DFT results

Q: What does HSE give for the C_O–W_Hf center in m-HfO2 (remark: some electrons of C_O–W_Hf(-4) may be the host's own; C_O–W_Hf can rearrange into a lower defect)?
A: The net spin moment at charge -4 is 0 μ_B.

Task: estimate the HSE result for the C_Al–Y_Al center in α-Al2O3.
Answer: net spin moment at charge +2 1 μ_B, net spin moment at charge +1 0 μ_B, net spin moment at charge 0 1 μ_B and net spin moment at charge -1 0 μ_B

Task: estimate the HSE result for the C_O–Hf_Zr center in monoclinic ZrO2 (P21/c, #14).
Answer: net spin moment at charge +4 0 μ_B, net spin moment at charge +3 1 μ_B, net spin moment at charge +1 1 μ_B and net spin moment at charge -2 0 μ_B

Task: estimate the HSE result for the Ga_As–H_i center in cubic GaAs.
Answer: net spin moment at charge 0 1 μ_B and net spin moment at charge -1 0 μ_B

Q: What does HSE give for the Ge_Al–Zr_Al center in wurtzite AlN (remark: the host may rearrange around Ge_Al–Zr_Al(-2))?
A: The net spin moment at charge -2 is 0 μ_B.

Q: What does HSE give for Ge on Si's site next to a vacancy of N in beta-Si3N4 (P63/m)?
A: The net spin moment at charge +3 is 0 μ_B, the net spin moment at charge +1 is 0 μ_B, the net spin moment at charge 0 is 1 μ_B, the net spin moment at charge -1 is 0 μ_B, the net spin moment at charge -2 is 1 μ_B and the net spin moment at charge -3 is 0 μ_B.

Task: estimate the HSE result for the C_Si–O_i center in α-quartz SiO2 (P3221, #154) (remark: C_Si–O_i(-2) is lower with its parts further apart).
Answer: net spin moment at charge -2 0 μ_B

Task: estimate the HSE result for the O_C–Sn_C center in cubic C (Fd-3m, #227).
Answer: net spin moment at charge +2 0 μ_B, net spin moment at charge +1 1 μ_B, net spin moment at charge 0 0 μ_B, net spin moment at charge -1 1 μ_B and net spin moment at charge -2 0 μ_B

Task: estimate the HSE result for the F_C–V_Si center in 4H-SiC.
Answer: net spin moment at charge +2 1 μ_B, net spin moment at charge +1 2 μ_B, net spin moment at charge 0 1 μ_B, net spin moment at charge -1 0 μ_B, net spin moment at charge -2 1 μ_B and net spin moment at charge -3 0 μ_B

Q: What does HSE give for the Nb_Ti–V_Ti center in anatase TiO2 (I41/amd, #141) (remark: the host may rearrange around Nb_Ti–v_Ti(+2); another spin is within 0.1 eV)?
A: The net spin moment at charge +2 is 3 μ_B.

Task: estimate the HSE result for the V_Hf–V_O center in HfZrO4 (Pc, #7) (ordered alloy phase) (remark: the host may rearrange around v_Hf–v_O(+1)).
Answer: net spin moment at charge +1 1 μ_B

Q: What does HSE give for the Hf_Ge–V_Ge center in alpha-quartz GeO2 (remark: Hf_Ge–v_Ge(-4) may not be converged)?
A: The net spin moment at charge -4 is 0 μ_B.